{"compound": "orthorhombic Sc6RhAl5", "space_group": "Cmmm", "method": "DFT-r2SCAN", "hull distance [meV/atom]": 41, "cohesive energy [eV/atom]": 4.52, "D(E_F) [per eV per atom]": 0.35, "band value of the electronic specific heat coefficient [mJ/(mol K²)]": 9.8, "calculated density [g/cc]": 3.74}
{"compound": "tetragonal NbPd4Pt4", "space_group": "I4/mmm", "method": "PET-MAD, by thermodynamic integration", "melting temperature T_m calculated with a foundation potential [K]": 1267, "heat of fusion by a universal potential [kJ/mol]": 184.5, "volume change on melting (universal potential) [%]": 4.7}